First-principles data

Task: estimate the r2SCAN meta-GGA result for Sr2ZnUO6 (space group P21/c).
Answer: cell volume V 277.0 Å³, number of atoms in the cell 20 and volume per atom 13.85 Å³